Q: What does r2SCAN give for tetragonal MnO4Si in I41md?
A: The volume is 8.5 Å³/atom.

Q: What does N12 give for tetragonal BrCs2F2I3 in I4mm?
A: The calculated smallest direct gap is 1.663 eV.

Q: What does r2SCAN give for orthorhombic Al9Sc11Zn4 in Cmmm?
A: The resistivity times mean free path along worst axis is 54.6 ×10⁻¹⁶ Ω m² and the spin polarisation of current is 5 %.

Q: What does r2SCAN give for orthorhombic As2CaLaRh2 in Imm2 (remark: metallic, and in good metals electrons carry most of the heat)?
A: The bulk over shear modulus is 3.26, the longitudinal sound speed is 4.59 km/s, the transverse sound speed is 2.14 km/s, the mean sound speed is 2.41 km/s, the Debye temperature is 258 K and the minimum lattice thermal conductivity is 0.64 W/(m K).

Task: estimate the r2SCAN result for orthorhombic Au2InMg8 in Imm2.
Answer: interband ε2 (0.5 eV) 83, interband ε2 (0.75 eV) 45, interband ε2 (1 eV) 29, interband ε2 (1.25 eV) 38, interband ε2 (1.5 eV) 47 and interband ε2 (2 eV) 21

Q: What does r2SCAN+rVV10 give for tetragonal ordered CuIn0.5Ga0.5S2 in I-42m?
A: The density is 4.66 g/cm³, the energy above competing phases is 3 meV/atom and the cohesive energy is 3.95 eV/atom.

Task: estimate the r2SCAN result for Ge4S2SeTe in R3m.
Answer: energy of formation -0.11 eV/atom

Task: estimate the HISS result for rhombohedral Al5As4Bi3In2 in R3m ([1-100] axis strained uniaxially by +0.8%).
Answer: energy relative to the unstrained cell 0.573 meV/atom and uniaxial stress, positive in tension 0.806 GPa